Simulation summary

TiSnF6 (P1) by a learned potential, harmonic, on a structure that the potential relaxed and DFT didn't → vibrational entropy at 298 K from a machine-learning potential 222.4 J/(mol K)